| compound | space group | theory | remark | result |
|---|---|---|---|---|
| Cu3AsSe4 | I-42m | PET-OMat-S (machine-learned potential) | - | unit cell volume (16 atoms) 353.4 Å³ |
| monoclinic ThK2I2Br4 | C2/m | r2SCAN+D3(BJ) | - | unit cell volume (18 atoms) 776.5 Å³; volume per atom 43.14 Å³ |
| Fe5Co | P2/m | HSE12s | doubtful: the cell isn't fully relaxed | unit cell volume (6 atoms) 78.23 Å³; volume per atom 13.04 Å³ |
| orthorhombic Co6TiSi5 | Cmmm | DFT (PBEsol) | - | unit cell volume 257.3 Å³; number of atoms in the cell 24 |
| monoclinic GaAl3As3Sb | Pm | DFT (PBEsol) | - | unit cell volume 194.6 Å³; number of atoms in the cell 8 |
| monoclinic BaS2 | C2/c | r2SCAN meta-GGA | - | unit cell volume 357.6 Å³; number of atoms in the cell 12 |
| triclinic C40H60N2O6 | P-1 | rVV10 | - | unit cell volume (Z = 1) 854.9 Å³ |
| tetragonal TiPbO3 | - | PBE+U | doubtful: it relaxed to a cell whose proportions differ from the given one's by over 8% | unit cell volume (5 atoms) 70.20 Å³ |
| orthorhombic NbTaTl6O8 | Amm2 | RPBE | - | unit cell volume (32 atoms) 722.0 Å³ |
| monoclinic Al3Ti6CN2 | C2/m | HSE12s | - | unit cell volume 315.5 Å³; number of atoms in the cell 24 |
| orthorhombic GaOCl | Pmmn | r2SCAN+D4 | - | unit cell volume 95.77 Å³; number of formula units Z 2 |
| tetragonal RuCs2O2Cl4 | I4/mmm | SevenNet-0 (machine-learned potential) | - | unit cell volume 547.1 Å³; number of formula units Z 2 |